Calculations on a sheet of ZrS3 in P21/m (1 layer) with HSE06+BSE yield an exciton binding energy (lowest direct state) of 0.590 eV and a lowest optically allowed excitonic transition energy of 1.710 eV.
With r2SCAN, we obtain for PdZrSc in P4mm a fractional change in magnetic moment per fractional change in volume of 0.87 and a K of 100 GPa.
With r2SCAN, we obtain for MoCu$_3$O$_3$F$_3$ in R3 a conduction-band Fröhlich electron–phonon coupling constant of 1.40, an electron polaron binding energy of 46 meV, an effective mass of the electron polaron of 1.4 mₑ, a Fröhlich coupling constant α for holes of 2.92, a polaronic binding energy of a hole of 100 meV and a polaron effective mass m$_p$* (holes) of 10 mₑ.
With PBEsol, we obtain for MgKPCl$_6$ in P312 (+2.4% biaxial strain in the (10-10) plane) a mean atomic volume of 27.7 Å3/atom.
With r2SCAN+rVV10, we obtain for LaScC2 in I-4 a magnetization M of 0.00 μB per atom.
With r2SCAN+U, we obtain for CoFe$_3$P$_4$O$_{16}$ in Pm a rigidity modulus of 53 GPa and a Young's modulus of 124 GPa.
With r2SCAN, we obtain for Au$_2$Cr in C2/m a fractional change in magnetic moment per fractional change in volume of 0.41 and a K of 129 GPa.
Calculations on Ni$_4$W in I4/m with PET-OMAD-S (machine-learned potential) yield an incompressibility of 240 GPa.
With r2SCAN, we obtain for Os$_3$Tb$_2$Si$_5$ in P4/mnc an electronic density of states at the Fermi level N(E$_F$) of 0.26 per eV per atom.
Calculations on UInBa$_2$S$_6$ in Pmn2$_1$ with HSE06 yield a theoretical smallest valence-to-conduction band separation at the same k-point of 2.14 eV.
With PET-OMat-S (machine-learned potential), we obtain for Ta$_2$La$_2$C$_3$ in C2/m an incompressibility of 120 GPa.
Calculations on Ni$_4$NbP$_{16}$ in C2/c with r2SCAN yield an electric field gradient V$_{zz}$ at Nb of -2.31 ×10²¹ V/m², a quadrupole asymmetry parameter for niobium of 0.71, a Nb quadrupolar coupling magnitude of 17.9 MHz and a highest ν$_{NQR}$(Nb) of 2.86 MHz.
With r2SCAN, we obtain for cubic Rb2KInF6 a rigidity modulus of 14 GPa and a Young's modulus of 38 GPa.
With r2SCAN+rVV10, we obtain for Na2(HPO3F)2·5H2O in C2/c a F 2p orbital occupancy per atom of 5.5 and a F 2p-band center vs. VBM (occupied states) of -4.73 eV.
Calculations on L12 FeNi$_3$ (+3% biaxial strain in the (111) plane) with rMS-RPBEl yield a magnetization M of 1.30 μB per atom. Measurements on unstrained Fe0.25Ni0.75 (Pm-3m) find a saturation moment per atom of 1.22 μB (single crystal, 300 K, atomically ordered, volume magnetization).
With r2SCAN+U, we obtain for NiLiRb$_5$Si$_2$O$_8$ in C2/c (at 300 K) a κ$_{lat}$ of 0.85 W m-1 K-1, a lattice thermal conductivity κ$_{pure}$ of isotopically pure material of 0.86 W m-1 K-1, a phonon thermal conductivity for a grain size of 100 nm of 0.82 W m-1 K-1, a lattice thermal diffusivity of 0.47 mm²/s, a volumetric heat capacity at constant volume of 1.81 MJ/(m³ K) and a C$_v$-weighted anharmonic phonon linewidth as % of frequency of 4.9.
Calculations on Na2SrAsH in P4/mmm with r2SCAN + spin-orbit coupling yield a spin splitting of the valence band of 0.00 meV, a valence-band spin-splitting coefficient α of 0.00 eV Å, a spin splitting of the conduction band of 0.00 meV and a conduction-band spin-splitting coefficient α of 0.00 eV Å.
With mBJ, we obtain for NaBC in P6$_3$/mmc (remark: doubtful) an electron band mass of 0.53 mₑ.
Calculations on LaAu4 in I4/mmm with LDA yield a density of electronic states g(E) within roughly 0.2 eV on either side of the Fermi level of 0.357 states/eV per atom.
With r2SCAN, we obtain for Zn$_3$Ba$_2$As$_2$O$_2$ in I4/mmm an effective mass of electrons in the (001) plane of 0.17 mₑ and an effective electron mass in the c direction of 1.0 mₑ.
With r2SCAN + spin-orbit coupling, we obtain for electrons in BeZnGe2As4 in I-4 (remark: The undoped crystal's own electrons and holes change the coefficient by 10 μV/K or more up to 10¹⁸ per cm³ at 900 K, and the second set's often at heavier doping and lower temperature too. Those values hang on the gap, and on giving electrons and holes the same relaxation time. r2SCAN usually makes a gap too narrow. HSE06 gives these bands a gap of 1.20 eV) a Seebeck coefficient (1e+18 cm⁻³ doping, 300 K) of -369 μV K⁻¹, a Seebeck coefficient (1e+19 cm⁻³ doping, 300 K) of -186 μV K⁻¹, a Seebeck coefficient (1e+20 cm⁻³ doping, 300 K) of -82 μV K⁻¹ and a Seebeck coefficient (1e+21 cm⁻³ doping, 300 K) of -50 μV K⁻¹.
With r2SCAN, we obtain for Ni5Pt in P-62m a Ni 3d orbital occupancy per atom of 8.8, a nickel 3d band centre (filled states only, Fermi level at zero) of -2.21 eV, a Pt 5d orbital occupancy per atom of 9.0 and a platinum 5d band centre (filled states only, Fermi level at zero) of -4.26 eV.
Calculations on AlZn$_2$AsO$_6$ in C2/c (at 300 K) with r2SCAN yield a κ$_L$ along a in a single 100 nm grain of 3.9 W m-1 K-1, a κ$_L$ along b in a single 100 nm grain of 5.7 W m-1 K-1 and a grain-interior phonon thermal conductivity parallel to c at 100 nm grain size of 7.2 W m-1 K-1.
With r2SCAN, we obtain for Au$_2$HgO$_4$ in I4$_1$/a an electron band mass of 0.36 mₑ.